DFT results

When WBaON₂ (space group P3₁) is calculated with DFT (r2SCAN), the magnetic moment is 0.00 μB/formula unit.
We ran WC on Mn₄CaBaSb₄ (space group Pm) (remark: another spin order may be lower) and found that its magnetic moment is 9.37 μB/formula unit.
We ran DFT-PBE on C16 NiZr₂ and found that its magnetic moment is 0.00 μB/formula unit.
When Co₂Pd₃Mg (space group P3̄m1) is calculated with PBEsol+SOC (remark: another spin order may be lower), the magnetic moment is 4.17 μB/formula unit.
When GeTc₂O₆ (space group P3̄1m) is calculated with hybrid DFT (HSE06), the magnetic moment is 0.00 μB/formula unit.
When Sr2CuO2Br2 (space group I4/mmm) is calculated with r2SCAN0 (remark: in its own antiferromagnetic order), the magnetic moment is 0.00 μB/formula unit.
We ran r2SCAN+rVV10 on Sn₂Zn₃P₄Te (space group Cmc2₁) and found that its magnetic moment is 0.00 μB/formula unit.
We ran DFT (LDA) on Sn₂GaFe₃ (space group P6/mmm) and found that its magnetic moment is 0.00 μB/formula unit.